Calculations on orthorhombic Ni2Co2PdPt (space group Imm2) with DFT-PBEsol (remark: another spin order may be lower) yield a total spin moment of 5.50 μB/formula unit.
Calculations on hexagonal SnZnY (space group P6_3/mmc) with DFT-r2SCAN yield a net magnetic moment of 0.00 μB/formula unit.
With DFT-r2SCAN, we obtain for CaMgCoH6 (space group P4/nmm) a net moment of 0.00 μB/formula unit.
Calculations on cubic GaMnIrFe (space group F-43m) with DFT-PBEsol (remark: other calculations of this phase find no net moment) yield a magnetic moment of 5.89 μB/formula unit.
Calculations on double perovskite NbCrSr2O6 with DFT-r2SCAN yield a magnetic moment of 0.00 μB/formula unit.
Calculations on tetragonal Hf2Cs2CP2 (space group I4/mmm) with r2SCAN+rVV10 yield a total magnetic moment per formula unit of 0.00 μB.
Calculations on triclinic V4Zn2O9 (space group P-1) with r2SCAN+U+rVV10 yield a magnetic moment of 6.0 μB/formula unit.
With r2SCAN+rVV10, we obtain for A15 RhNb3 a net moment m per formula unit of 0.00 μ_B.